Simulation summary

* C21H14ClFO2 (P-1): r2SCAN+rVV10 electrons per atom (filled shells, Cl 3p) 5.1, band centre from the valence band top (filled shells, Cl 3p) -3.05 eV, electrons per atom (filled shells, F 2p) 5.3, band centre from the valence band top (filled shells, F 2p) -6.14 eV
* monoclinic cacodylic acid (C2H7AsO2): r2SCAN+rVV10 electrons per atom (filled shells, C 2p) 3.5, band centre from the valence band top (filled shells, C 2p) -3.85 eV, electrons per atom (filled shells, H 1s) 0.6, band centre from the valence band top (filled shells, H 1s) -5.06 eV, electrons per atom (filled shells, As 4s) 0.8, band centre from the valence band top (filled shells, As 4s) -9.26 eV
* TmTaO4 (P2/c): DFT-r2SCAN electrons per atom (filled shells, Tm 5d) 1.1, band centre from the valence band top (filled shells, Tm 5d) -2.93 eV, electrons per atom (filled shells, Ta 5d) 2.3, band centre from the valence band top (filled shells, Ta 5d) -3.57 eV, electrons per atom (filled shells, O 2p) 4.9, band centre from the valence band top (filled shells, O 2p) -2.22 eV
* ScAuSi (P-6m2): DFT-r2SCAN electrons per atom (filled shells, Sc 3d) 2.0, band centre from the Fermi level (filled shells, Sc 3d) -3.07 eV, electrons per atom (filled shells, Au 5d) 9.5, band centre from the Fermi level (filled shells, Au 5d) -6.39 eV, electrons per atom (filled shells, Si 3p) 3.2, band centre from the Fermi level (filled shells, Si 3p) -4.23 eV
* RbK2GdV2O8 (P-3m1): DFT-r2SCAN electrons per atom (filled shells, Rb 4p) 6.0, band centre from the valence band top (filled shells, Rb 4p) -8.51 eV, electrons per atom (filled shells, K 3p) 6.0, band centre from the valence band top (filled shells, K 3p) -11.51 eV, electrons per atom (filled shells, Gd 5d) 1.2, band centre from the valence band top (filled shells, Gd 5d) -2.48 eV
* GeVF5 (C2/c): r2SCAN+U electrons per atom (filled shells, F 2p) 5.6, band centre from the valence band top (filled shells, F 2p) -5.06 eV
* K3GdBr6 (C2): r2SCAN+rVV10 electrons per atom (filled shells, K 3p) 6.0, band centre from the valence band top (filled shells, K 3p) -11.55 eV, electrons per atom (filled shells, Gd 5d) 1.7, electrons per atom (filled shells, Gd 4f) 7.1, band centre from the valence band top (filled shells, Gd 4f) -3.41 eV, electrons per atom (filled shells, Br 4p) 5.6
* AgAs3O8 (C2/m): DFT-r2SCAN electrons per atom (filled shells, Ag 4d) 9.9, band centre from the valence band top (filled shells, Ag 4d) -1.13 eV, electrons per atom (filled shells, As 4s) 0.6, band centre from the valence band top (filled shells, As 4s) -11.03 eV, electrons per atom (filled shells, As 4p) 1.2, band centre from the valence band top (filled shells, As 4p) -6.95 eV